DFT results

1. Ge₃Te₂Se in P-3m1: HSE06 + SOC undoped Seebeck coefficient with scattering by density of states (900 K) 184 μV/K
2. Ba2CuGa3Al4 in P-4m2, neutral Cu vacancy, Cu-rich: r2SCAN defect formation energy 0.35 eV
3. MnFe₁₅ in Pm-3m: r²SCAN + SOC spin magnetisation 2.19 T
4. Ba2Ca2Cu3HgO8 in P4/mmm: r2SCAN bulk over shear modulus 2.48, longitudinal sound speed 4.94 km/s, transverse sound speed 2.53 km/s, mean sound speed 2.83 km/s, Debye temperature 343 K, minimum lattice thermal conductivity 0.92 W/(m K)
5. La₄Ge₂Sb in I-42d: r2SCAN mean Bader basin volume (La) 25.3 Å³, mean Bader basin volume (Ge) 36.3 Å³, mean Bader basin volume (Sb) 41.2 Å³
6. ordered Hf₀.₅Ti₀.₅Te₂ in P2/m, at 6 GPa: optB88-vdW density of states within about 0.2 eV of the Fermi level 0.357 states/eV per atom
7. GaSnIrS₂ in Cm: r2SCAN bulk modulus 103 GPa
8. Ba3Bi2F12 in P1: r²SCAN shifted to the HSE06 gap onset of direct absorption at 1 per μm 6.77 eV, theoretical onset above band gap 0.00 eV, onset of direct absorption at 10 per μm 6.95 eV, direct absorption at 589 nm 0.00 per μm, efficiency of an ideal solar cell 0.5 μm thick by direct absorption 0.0 %
9. ScInSe₂ in R-3m: r²SCAN+rVV10 energy of formation -1.36 eV per atom
10. AgSe in C2/c: r2SCAN field gradient Vzz (Ag) -8.22 ×10²¹ V/m², field gradient's asymmetry (Ag) 0.82, field gradient Vzz (Se) 12.3 ×10²¹ V/m², field gradient's asymmetry (Se) 0.18
11. ordered W₀.₅Mo₀.₅Se₂ in R3m: r²SCAN+rVV10 density 7.972 g/cm³, mean distance to the nearest neighbour 2.529 Å, lattice constant a 3.305 Å, lattice constant c 39.35 Å, mean distance from the Se site to its 3 nearest neighbours 2.529 Å
12. ErRh3B in Pm-3m, neutral Rh vacancy, Rh-rich: r2SCAN unrelaxed formation energy 1.94 eV
13. TiPdNi2Ge2 in P4mm: HSE06 theoretical band gap 0.00 eV
14. Na2SrSbH in P4/mmm: PET-MAD-S 1.6 (machine-learned potential) elastic constant C44 22.26 GPa, Poisson's ratio (Hill average) 0.156, longitudinal speed of sound in a polycrystal 4.259 km/s, transverse speed of sound in a polycrystal 2.718 km/s, elastic Debye temperature 310.1 K
15. Sr3BiMn2Ti2O12 in C2/m: r²SCAN+U shifted to the HSE06 gap onset of direct absorption at 10 per μm 1.94 eV
16. Nb4B7C in P-6m2: r2SCAN (remark: doubtful: the cell and its end members may not have kept one structure) energy of mixing from NbB2 and NbC2 in the P63/mmc structure -0.092 meV/atom